Simulation summary

Formula	Symmetry	Functional	Remark	Result
FeSbO4	Cmmm, No. 65	DFT-r2SCAN	-	volume of the conventional unit cell (Z = 2) 133.2 Å³
LaZr2Ru2	I4/mmm, No. 139	DFT-PBEsol	-	volume of the unit cell 218.6 Å³; number of atoms in the cell 10; volume per atom 21.86 Å³
Ca2Cu3	Cmcm, No. 63	DFT-r2SCAN	-	cell volume V 422.2 Å³; number of formula units Z 4
C8H10N2O3	Cc, No. 9	DFT (LDA)	-	unit cell volume 776.2 Å³; number of formula units Z 4
Ni3Si	Fm-3m	DFT-r2SCAN	-	unit cell volume 167.7 Å³; number of formula units Z 4
Ag8SiS6	Pna2_1, No. 33	rev-vdW-DF2	it relaxed far from the starting structure	conventional cell volume (60 atoms) 1177 Å³; volume per atom 19.62 Å³
ZrSe2	P4_2/nmc, No. 137	DFT (LDA)	-	unit-cell volume (6 atoms) 139.0 Å³
wurtzite AlN	P6_3mc, No. 186	PET-OMat-S (machine-learned potential)	-	unit cell volume (4 atoms) 42.53 Å³
Na2InYI6	R3, No. 146	DFT-PBEsol	-	unit cell volume (hexagonal axes, 30 atoms) 1192 Å³
Ba2Ca2(PO4)2(SeO3)	P2_1/c, No. 14	DFT-r2SCAN	-	volume of the unit cell 1178 Å³; number of atoms in the cell 72; volume per atom 16.36 Å³
Mg8Ag2Sn	Imm2, No. 44	DFT-r2SCAN	-	unit-cell volume (Z = 2) 466.2 Å³
Pd2HfS6	P-3m1, No. 164	r2SCAN+rVV10	-	volume of the conventional unit cell 184.2 Å³; number of formula units Z 1